orthorhombic lithium vanadium oxide Li3VO4 in Pnma, No. 62
functional: r2SCAN
unit-cell volume (32 atoms): 343.5 Å³

B1 GeC
functional: r²SCAN+rVV10
cell volume: 81.64 Å³
number of atoms in the cell: 8

monoclinic potassium tin selenide KSn2Se4 in Cm, No. 8
functional: r²SCAN+rVV10
cell volume: 903.8 Å³
number of atoms in the cell: 28
volume per atom: 32.28 Å³

tetragonal intermetallic Co2FePd in P4/nmm, No. 129
functional: LDA
cell volume V: 91.51 Å³
number of atoms in the cell: 8

rhombohedral Hg3Pb2SSe4 in R3m, No. 160
functional: r2SCAN
remark: doubtful: the cells may differ in a second way, such as a distortion that only some of them made, so their differences needn't come from the stated change
unit cell volume (hexagonal axes): 884.7 Å³
number of formula units Z: 3
volume per atom: 29.49 Å³

orthorhombic Pd2GeSi in Pmc2_1, No. 26
functional: PBE
unit-cell volume: 126.6 Å³
number of formula units Z: 2

trigonal gallium indium nitride Ga2InN3 in P-3m1, No. 164
functional: LDA
unit cell volume: 61.91 Å³
number of formula units Z: 1
volume per atom: 10.32 Å³

monoclinic ordered Cu5Sn0.5Ge0.5 in C2/m, No. 12
functional: r²SCAN+D3(BJ)-ATM
volume of the unit cell: 299.1 Å³
number of atoms in the cell: 24
volume per atom: 12.46 Å³

monoclinic C10H4Cl4N2O2 in C2/c, No. 15
functional: r²SCAN+D3(BJ)
volume of the unit cell (88 atoms): 1175 Å³

orthorhombic iridium platinum silicide IrPtSi2 in Pmn2_1, No. 31
functional: rev-vdW-DF2
volume of the unit cell: 118.6 Å³
number of formula units Z: 2
volume per atom: 14.82 Å³

hexagonal tantalum niobium tungsten carbide TaNbWC3 in P-6, No. 174
functional: PBE
volume of the unit cell (6 atoms): 71.05 Å³
volume per atom: 11.84 Å³

monoclinic FeCuOS in Pm, No. 6
functional: PBEsol
cell volume V (4 atoms): 51.13 Å³

cubic potassium gallium telluride KGaTe2 in I2_13, No. 199
functional: HSE06
volume of the unit cell: 1741 Å³
number of formula units Z: 12

Bi4CdO8 in P-1
functional: r2SCAN
volume of the conventional unit cell: 219.2 Å³
number of atoms in the cell: 13
volume per atom: 16.86 Å³

rhombohedral AlScCO in R-3m, No. 166
functional: PBEsol
cell volume V (hexagonal axes): 275.8 Å³
number of formula units Z: 6

monoclinic nickel silver sulfide Ni2AgS4 in P2/m, No. 10
functional: PET-OMAD-S (machine-learned potential)
unit cell volume (14 atoms): 230.7 Å³